DFT results

SiSe$_{2}$ [P$\bar{3}$m1] / HSE06+D3 / cell volume V (3 atoms) 60.42 Å³
Ag$_{2}$CuSbTe$_{4}$ [I$\bar{4}$2m] / DFT-r2SCAN / cell volume V (16 atoms) 501.0 Å³
KPtAuO4 [Pnma] / DFT-r2SCAN / cell volume V 449.1 Å³ / number of formula units Z 4 / volume per atom 16.04 Å³
hafnium tin sulfide HfSnS$_{4}$ [P$\bar{4}$m2] / MACE-MPA-0 (machine-learned potential) / cell volume V 132.5 Å³ / number of atoms in the cell 6 / volume per atom 22.09 Å³
Ba$_{5}$SrS$_{2}$Se$_{4}$ [C2/m] / DFT-HSE06 / cell volume V 824.3 Å³ / number of atoms in the cell 24
MgZnSn2O6 [R3] / MACE-MPA-0+D3(BJ) (machine-learned potential) / cell volume V (hexagonal axes, 30 atoms) 346.4 Å³
Ga$_{3}$AlAs$_{2}$Bi$_{2}$ [Pm] / PET-MAD-S 1.6 (machine-learned potential) / cell volume V 218.2 Å³ / number of atoms in the cell 8
Pd$_{2}$AuAgCu$_{2}$Sn$_{2}$ [Pm] / WC / cell volume V 129.8 Å³ / number of atoms in the cell 8
intermetallic Mg$_{4}$Ag$_{3}$ [I4/mmm] / DFT-r2SCAN / cell volume V (Z = 2) 260.5 Å³ / volume per atom 18.61 Å³
Ta$_{3}$Mo$_{3}$CN$_{5}$ [P2] / PET-OMAD-S (machine-learned potential) / cell volume V 123.8 Å³ / number of formula units Z 1
Sn$_{2}$Si$_{3}$Ge$_{3}$ [Cm] / GFN1-xTB (tight binding) / cell volume V 398.0 Å³ / number of formula units Z 2
GeTe [Pnma] / PET-OMat-S (machine-learned potential) / cell volume V 226.5 Å³ / number of atoms in the cell 8 / volume per atom 28.32 Å³
HfTiZr$_{2}$S$_{2}$Se$_{6}$ [P1] / r2SCAN+D3(BJ) / cell volume V 286.5 Å³ / number of formula units Z 1
intermetallic CaGa$_{2}$ [P6$_{3}$/mmc] / DFT-PBE / cell volume V (Z = 2) 130.5 Å³ / volume per atom 21.76 Å³
sodium gold phosphide Na$_{2}$AuP [Cmcm] / DFT-r2SCAN / cell volume V 341.1 Å³ / number of atoms in the cell 16
intermetallic SrZrPd$_{2}$ [P4/mmm] / rev-vdW-DF2 / cell volume V (Z = 1) 88.57 Å³ / volume per atom 22.14 Å³
indium gallium aluminum oxide InGa$_{2}$AlO$_{6}$ [R3] / MACE-MPA-0 (machine-learned potential) / cell volume V (hexagonal axes, 30 atoms) 312.1 Å³
Ni$_{5}$GeSn [P4/mmm] / DFT-r2SCAN / cell volume V 90.81 Å³ / number of formula units Z 1
K2B2ZrO6 [R-3m] / DFT-HSE06 / cell volume V (hexagonal axes) 431.4 Å³ / number of atoms in the cell 33
AlB$_{6}$N$_{6}$As [Fmm2] / DFT (LDA) / cell volume V (Z = 4) 581.9 Å³
vanadium iron arsenide V$_{3}$FeAs$_{2}$ [P$\bar{4}$m2] / DFT-PBEsol / cell volume V 78.36 Å³ / number of atoms in the cell 6
hafnium zirconium oxide HfZrO [P3m1] / DFT-r2SCAN / cell volume V (Z = 1) 47.07 Å³
FeNiSbBr [P3m1] / DFT-PBEsol / cell volume V (Z = 1) 69.28 Å³
BeSiN$_{2}$ [Pmc2$_{1}$] / DFT-HSE06 / cell volume V 66.00 Å³ / number of formula units Z 2